Crystal, Space group, Method, "Unit cell volume (hexagonal axes, 30 atoms) [Å³]", Volume per atom [Å³]
Sc₂Al₂BN₅, R3m, PBE, 340.0, 11.33